| Crystal | Symmetry | System | Functional | Sommerfeld constant [mJ/(mol K²)] |
|---|---|---|---|---|
| LaRu2GeSi | I4mm, No. 107 | lattice fixed to that of LaCo2GeSi | PBEsol+DMFT | 7.750 |